Simulation summary

BaMgCuAs2 (space group I-4m2) by DFT-r2SCAN -> field gradient Vzz (Ba) 1.25 ×10²¹ V/m², field gradient's asymmetry (Ba) 0.00, quadrupole coupling size (Ba) 7.13 MHz, highest NQR line (Ba) 3.56 MHz, field gradient Vzz (Mg) 0.36 ×10²¹ V/m², field gradient's asymmetry (Mg) 0.00
Y2ScPt6Pd3 (space group C2/m), biaxially strained by +0.75% in the (010) plane by DFT-PBEsol -> volume 16.4 Å³/atom
CrSnF4 (space group I4_1md) by DFT-HSE06 -> theoretical least direct gap 3.52 eV, theoretical band gap with spin-orbit coupling 3.47 eV
Pd3Si2 (space group R-3m) by DFT-r2SCAN -> formation energy -0.34 eV/atom
LaMg3Ag2 (space group C2/m) by DFT-r2SCAN -> states at the Fermi level 0.72 per eV per atom
ScPdP (10-10) surface (space group P-62m), 17.0-Å-thick slab by DFT-r2SCAN -> surface energy 1.77 J/m2
Ta3VO8 (space group Cm) by r2SCAN+U -> states at Fermi level with spin-orbit coupling 0.11 per eV per atom
LaY2Bi3 (space group P-3m1) by r2SCAN+rVV10 -> permittivity at 633 nm (ε1) 9.9, permittivity at 633 nm (ε2) 12
Ta6O13(TeO3)2 (space group P6_3/m), Ta antisite on the Te site by r2SCAN+rVV10 with HSE06 band edges (remark: further charges may be stable) -> transition level above valence band (+1/0) 4.10 eV, transition level below conduction band (+1/0) 0.24 eV
Cu2O2(SeO4) (space group P4_2/mcm) by r2SCAN+rVV10 -> largest atomic moment 0.74 μB, magnetisation 0.22 T, size of the spin polarisation at Fermi level 100 %, lead of parallel spins over the best other order 14 meV per magnetic atom
HgCdTe2(100) [P-4m2] [zincblende (110)] with a TiSi(001) [Pnma] overlayer by r2SCAN+rVV10 (remark: this method failed a lab check: work of separation) -> work of separation 1.39 J/m²
LaRh2Sn2 (space group P4/nmm) by DFT-r2SCAN -> absorption of a small sphere in water (400 to 700 nm) 22 μm²/μm³, absorption of a small sphere in water (700 to 1350 nm) 7.1 μm²/μm³